Calculated properties

monoclinic Rb₂Te₅ in C2/m, (1 1 0)-oriented surface by r2SCAN+rVV10 -> E_surf 0.23 J m⁻²
ZrCu2In in Fm-3m, (110) surface, 4.5 Å film by vdW-DF-cx -> vacuum work function 3.94 eV
monoclinic ZnNi₄O₅ in C2/m, temp. 300 K by r2SCAN+U -> median phonon MFP for thermal transport 120 nm, median heat-carrier speed 3.6 km/s, κ-weighted median phonon relaxation time 29 ps
monoclinic Sc₂AlN in C2/c by r2SCAN -> mean net atomic charge of Sc from Bader analysis 1.58 e, mean net atomic charge of Al from Bader analysis -1.19 e, mean net atomic charge of N from Bader analysis -1.98 e
Zr2Co3Ga in P63/mmc by r2SCAN -> 450 nm reflectance 62 %, 550 nm reflectance 61 %, 633 nm reflectance 57 %, 650 nm reflectance 56 %
triclinic C₁₃H₁₀ClFO₃S₂ in P1̄ by r2SCAN+rVV10 -> S 3p electron count per atom (filled states) 3.8, barycentre of the filled part of the S 3p band referenced to the valence band edge E_v -3.31 eV, Cl 3p electron count per atom (filled states) 5.0, barycentre of the filled part of the Cl 3p band referenced to the valence band edge E_v -3.48 eV, F 2p electron count per atom (filled states) 5.2, barycentre of the filled part of the F 2p band referenced to the valence band edge E_v -6.26 eV
enargite Cu₃AsS₄ (010) grown on cubic Li₂Se (111) by r2SCAN+rVV10 with HSE06 band edges -> E_v(Cu₃AsS₄) - E_v(Li₂Se) -0.325 eV, E_c(Cu₃AsS₄) - E_c(Li₂Se) -3.03 eV
monoclinic CoSeO₃·H₂O in P2₁/c by r2SCAN+U+rVV10 -> electron effective mass parallel to the layers 30 m₀, density-of-states mass of conduction electrons 22 m₀, effective density of states for electrons at room temperature 2.6e+21 per cm³, CB1–CB2 separation within the CBM spin channel 0.00 eV, hole effective mass 3.9 m₀, effective mass of holes within the layers 2.7 m₀
monoclinic RhTh₄Te₂Se in P2/m by r2SCAN+rVV10 -> theoretical bandgap energy 0.00 eV
orthorhombic CaMgGe₂ in Pnma by r2SCAN -> unscreened intraband plasma energy 3.11 eV, minimum Drude plasma frequency over polarization directions 1.94 eV, energy of the lowest plasmon mode 13.91 eV, solar absorptivity of the opaque material 53 %, fraction of daylight transmitted by a 10-nm-thick film 27 %, spectral extent of optical hyperbolicity 0.00 eV
orthorhombic La₃Pt in Pnma by r2SCAN -> bulk modulus B_0 39 GPa
amorphous Al50Ba24Si18La8 oxynitride with 22% N by r2SCAN+rVV10 (remark: a learned potential made the glass; this method failed its lab check; its conductivities tend to be low) -> Allen-Feldman thermal conductivity at room temperature 0.693 W/(m K), thermal diffusivity α at room temperature 0.358 mm²/s